DFT results

Calculations on K3Y2ScS6 (space group C2/m) (at 300 K) with r2SCAN+rVV10 yield a lattice thermal conductivity κ$_{L}$ of 4.0 W m-1 K-1, an isotopically pure κ$_{ph}$ of 4.1 W m-1 K-1, a lattice contribution to the thermal conductivity with 100 nm grains of 2.9 W m-1 K-1, a phonon thermal diffusivity of 2.6 mm²/s, a C$_{V}$ per unit volume of 1.57 MJ/(m³ K) and a heat-capacity-weighted anharmonic linewidth (% of frequency) of 1.3. With r2SCAN+rVV10, we obtain for Sr$_{2}$P$_{2}$Se$_{6}$ (space group P2$_{1}$/c, monoclinic) (at a temperature of 300 K) a lattice thermal conductivity along the a axis of 1.3 W m-1 K-1, a κ$_{lat}$ (b axis) of 1.2 W m-1 K-1 and a lattice thermal conductivity κ$_{l}$ in the c direction of 1.6 W m-1 K-1. With r2SCAN+U, we obtain for CrGaZnO$_{4}$ (space group Imma, orthorhombic) (at a temperature of 300 K) a lattice thermal conductivity along the a axis of 27 W m-1 K-1, a κ$_{lat}$ (b axis) of 29 W m-1 K-1 and a lattice thermal conductivity κ$_{l}$ in the c direction of 29 W m-1 K-1. Calculations on VCuF$_{6}$ (space group P-1, triclinic) (at a temperature of 300 K) with r²SCAN yield a lattice thermal conductivity along the a axis of 4.1 W m-1 K-1, a κ$_{lat}$ (b axis) of 3.2 W m-1 K-1 and a lattice thermal conductivity κ$_{l}$ in the c direction of 6.1 W m-1 K-1. Calculations on BiCaO$_{3}$ (space group R3, rhombohedral) (at a temperature of 600 K) with r²SCAN yield a lattice thermal conductivity κ$_{L}$ of 1.9 W m-1 K-1, an isotopically pure κ$_{ph}$ of 1.9 W m-1 K-1, a lattice contribution to the thermal conductivity with 100 nm grains of 1.6 W m-1 K-1, a phonon thermal diffusivity of 0.73 mm²/s, a C$_{V}$ per unit volume of 2.66 MJ/(m³ K) and a heat-capacity-weighted anharmonic linewidth (% of frequency) of 6.9. With r²SCAN, we obtain for LaSiO3F (space group P-62c) (at 600 K) a lattice thermal conductivity κ$_{L}$ of 1.4 W m-1 K-1, an isotopically pure κ$_{ph}$ of 1.4 W m-1 K-1, a lattice contribution to the thermal conductivity with 100 nm grains of 1.3 W m-1 K-1, a phonon thermal diffusivity of 0.48 mm²/s, a C$_{V}$ per unit volume of 2.83 MJ/(m³ K) and a heat-capacity-weighted anharmonic linewidth (% of frequency) of 4.6. With r²SCAN, we obtain for PdNiSi$_{2}$ (space group P2$_{1}$/m, monoclinic) (at a temperature of 600 K) (remark: metallic, and in good metals electrons carry most of the heat; by r2SCAN, their part is 47 W/(m K) at 300 K; the lattice part leaves out scattering by electrons, so may be too high) a lattice thermal conductivity κ$_{L}$ of 3.0 W m-1 K-1, an isotopically pure κ$_{ph}$ of 3.0 W m-1 K-1, a lattice contribution to the thermal conductivity with 100 nm grains of 2.3 W m-1 K-1, a phonon thermal diffusivity of 0.99 mm²/s, a C$_{V}$ per unit volume of 3.00 MJ/(m³ K) and a heat-capacity-weighted anharmonic linewidth (% of frequency) of 3.4. With r2SCAN+U, we obtain for FeLa$_{3}$O$_{6}$ (space group Cmc2$_{1}$, orthorhombic) (at a temperature of 300 K) a lattice thermal conductivity κ$_{L}$ of 3.1 W m-1 K-1, an isotopically pure κ$_{ph}$ of 3.1 W m-1 K-1, a lattice contribution to the thermal conductivity with 100 nm grains of 2.2 W m-1 K-1, a phonon thermal diffusivity of 1.4 mm²/s, a C$_{V}$ per unit volume of 2.18 MJ/(m³ K) and a heat-capacity-weighted anharmonic linewidth (% of frequency) of 2.6. With r²SCAN, we obtain for WPtCuO$_{6}$ (space group Pc, monoclinic) (at a temperature of 300 K) a lattice thermal conductivity along the a axis of 8.0 W m-1 K-1, a κ$_{lat}$ (b axis) of 7.0 W m-1 K-1 and a lattice thermal conductivity κ$_{l}$ in the c direction of 9.8 W m-1 K-1. Calculations on Ca3Si9B36C (space group R3m) (at 300 K) with r²SCAN yield a lattice thermal conductivity along the a axis of 36 W m-1 K-1, a κ$_{lat}$ (b axis) of 36 W m-1 K-1 and a lattice thermal conductivity κ$_{l}$ in the c direction of 34 W m-1 K-1. With r²SCAN, we obtain for calcium ferrite-type CaAl$_{2}$O$_{4}$ (at a temperature of 300 K) a lattice thermal conductivity κ$_{L}$ of 14 W m-1 K-1, an isotopically pure κ$_{ph}$ of 14 W m-1 K-1, a lattice contribution to the thermal conductivity with 100 nm grains of 11 W m-1 K-1, a phonon thermal diffusivity of 4.7 mm²/s, a C$_{V}$ per unit volume of 3.05 MJ/(m³ K) and a heat-capacity-weighted anharmonic linewidth (% of frequency) of 1.0. Calculations on Ta$_{3}$AgO$_{8}$ (space group Ibam, orthorhombic) (at a temperature of 300 K) with r²SCAN yield a lattice thermal conductivity κ$_{L}$ of 3.0 W m-1 K-1, an isotopically pure κ$_{ph}$ of 3.0 W m-1 K-1, a lattice contribution to the thermal conductivity with 100 nm grains of 2.7 W m-1 K-1, a phonon thermal diffusivity of 1.1 mm²/s, a C$_{V}$ per unit volume of 2.83 MJ/(m³ K) and a heat-capacity-weighted anharmonic linewidth (% of frequency) of 3.3.